Calculations on InSn (Pm-3m, No. 221) with MACE-MPA-0 (machine-learned potential) yield a volume of the conventional unit cell of 54.70 Å³ and a number of formula units Z of 1.